DFT results

compound	space group	case	functional	heat-carrier mean free path (median) [nm]	median group velocity of heat-carrying phonons [km/s]	τ_median of heat-conducting phonons [ps]
MgSiP2	Pna21	at 600 K	r²SCAN	89	3.7	19
Ba2MgP2	Cmc21, #36	at a temperature of 600 K	r2SCAN+rVV10	17	2.0	8.2
AgSbTeO6	P-31c, #163	at a temperature of 600 K	r²SCAN	3.3	2.2	1.3
AgAuAl2O4	P-6m2, #187	at a temperature of 600 K	r²SCAN	15	4.2	4.3
Ba3Se2S	Immm, #71	at a temperature of 600 K	r2SCAN+rVV10	19	1.8	9.3
BaSi6ON8	Imm2, #44	at a temperature of 600 K	r²SCAN	7.2	3.6	2.2
Ba3Fe2TeO9	P63mc	at 300 K	r2SCAN+U	22	2.5	7.2
type-II clathrate Ge	Fd-3m	at 600 K	r²SCAN	310	2.9	93
Ba2MgBi2	Cmc21	at 600 K	r2SCAN+rVV10	12	1.3	8.8
fayalite (iron(II) orthosilicate)	-	at a temperature of 300 K	r2SCAN+U	15	3.3	4.4
BaSr3S4	Cmmm, #65	at a temperature of 600 K	r2SCAN+rVV10	34	2.4	12
ZnVSiO5	P-1, #2	at a temperature of 300 K	r2SCAN+U	15	3.3	5.0
γ0-lithium zinc orthosilicate	-	at a temperature of 300 K	r²SCAN	93	3.5	24
stannous selenide	I4/m, #87	at a temperature of 300 K	r2SCAN+rVV10	17	1.7	9.0
HfVO4	C2/m, #12	at a temperature of 600 K	r2SCAN+U	21	2.8	5.8
InSnMoO6	P42nm, #102	at a temperature of 300 K	r2SCAN+U	60	3.6	14
Ba2TiSe4	P21/m, #11	at a temperature of 300 K	r2SCAN+rVV10	13	1.8	6.8
Cd2Sn2SbP3	C2, #5	at a temperature of 600 K	r2SCAN+rVV10	110	2.2	43
Cu2ZnGeSe2S2	Fmm2, #42	at a temperature of 600 K	r²SCAN	64	2.5	22
Zn4MnOS4	Cm, #8	at a temperature of 600 K	r²SCAN	56	2.8	20
NaInSi2O6	C2/c	at 600 K	r²SCAN	3.4	3.2	1.2
TiVN2	P4/mmm, #123	at a temperature of 600 K	r²SCAN	55	5.2	9.4
Ba3Hf2VO9	C2/m, #12	at a temperature of 600 K	r2SCAN+U	8.2	2.5	3.4
Ba2CuF6	Cmce	at 300 K	r²SCAN	3.2	1.8	1.9
Hg2OI	C2/c, #15	at a temperature of 300 K	r2SCAN+rVV10	3.0	1.0	3.5
Hf7ZrO16	P-1, #2	at a temperature of 300 K	r²SCAN	54	3.1	16
Ca2OTe	P4/nmm	at 300 K	r²SCAN	15	2.4	6.1
K3Gd(PO4)2	P21/m, #11	at a temperature of 300 K	r²SCAN	8.5	2.6	3.0
BaSnTeO6	P312, #149	at a temperature of 600 K	r²SCAN	13	2.5	5.6
ZnMn2O6	P-31m, #162	at a temperature of 600 K	r2SCAN+U	7.2	3.4	2.1
SrMn(PO4)2	P-3	at 300 K	r2SCAN+U	2.8	2.8	1.1
AuCN	P6mm	at 300 K	r2SCAN+rVV10	28	6.9	3.4